Computed values

Calculations on HgWO4 (C2/c, #15) (at 300 K) with r²SCAN yield a median speed of the phonons responsible for heat conduction along the easiest heat-flow direction of 1.6 km s⁻¹ and a median relaxation time τ of the heat carriers in the direction of maximum thermal conductivity of 12 ps.

Calculations on MnFeCo2 (P4/mmm) with r²SCAN yield a modulus of rigidity (G) of 124 GPa, a Young's modulus (Y) of 310 GPa, a ν of 0.25, a theoretical density of 8.27 g cm⁻³, a bulk modulus −V(∂P/∂V) of 205 GPa and a universal anisotropy factor AU of 0.30.

Calculations on Tl2(SH)Cl (P21/m, #11) with r2SCAN+rVV10 yield a 6s orbital population per Tl atom (occupied states) of 1.9, a normalized first moment of the occupied Tl 6s projected density of states about the VBM of -4.09 eV, a 6p orbital population per Tl atom (occupied states) of 0.9, a 1s orbital population per H atom (occupied states) of 0.5, a normalized first moment of the occupied H 1s projected density of states about the VBM of -5.06 eV and a 3p orbital population per S atom (occupied states) of 4.6.

Calculations on NaTlHfF6 (P-31c) with r²SCAN yield an in-plane (ab) hole effective mass of 2.5 mₑ and a c-axis hole mass mh,c of 1.1 mₑ.

With r²SCAN, we obtain for Mg2In3 (R-3m, #166) (-3% biaxial strain in the (11-20) plane) a lattice parameter c of 34.60 Å, a theoretical density of 5.592 g cm⁻³, an average nearest-neighbour interatomic distance of 2.984 Å, a minimum first-shell distance around In of 2.980 Å, a d_max from In to its first coordination shell of 3.547 Å and an εzz (z normal to the (11-20) plane) of 4.421 %.

With r2SCANh, we obtain for SrZn(CN2)2 (Ccce, #68) a V/N of 12.8 Å³/atom.

Calculations on Ti3Fe2Be (P4/mmm, #123) with r²SCAN yield a V/N of 12.6 Å³/atom.

With r2SCAN+rVV10, we obtain for C17H13N3O (P-1, #2) an EFG Vzz (O) of -14.6 ×10²¹ V/m², an O quadrupolar asymmetry parameter ηQ of 0.24, a magnitude of e²qQ/h at the O site of 9.02 MHz and a max. NQR freq. (O) of 2.67 MHz.

With r2SCAN+rVV10, we obtain for tetradymite-type Bi2TeSe2 a 6s orbital population per Bi atom (occupied states) of 2.0, a normalized first moment of the occupied Bi 6s projected density of states about the VBM of -10.53 eV, a 6p orbital population per Bi atom (occupied states) of 2.4, a 5s orbital population per Te atom (occupied states) of 1.8, a normalized first moment of the occupied Te 5s projected density of states about the VBM of -10.61 eV and a 5p orbital population per Te atom (occupied states) of 4.5.

Calculations on Sr2NpSe4 (Pbam) with r2SCAN+rVV10 yield a ΔE to next VB (same spin) of 0.08 eV.

With r²SCAN, we obtain for NiPd6Au2 (C2/m, #12) a Ni spin moment magnitude (with SOC) of 1.30 μ_B, a Pd spin moment magnitude (with SOC) of 0.22 μ_B and a net spin moment with SOC of 2.53 μB per formula unit.

Calculations on In4SbAs3 (P-43m) with r2SCAN+rVV10 yield an occupied Sb 5p band center relative to the Fermi level of -2.34 eV, a 4s orbital population per As atom (occupied states) of 1.5, an occupied As 4s band center relative to the Fermi level of -10.74 eV, a 4p orbital population per As atom (occupied states) of 3.7 and an occupied As 4p band center relative to the Fermi level of -2.67 eV.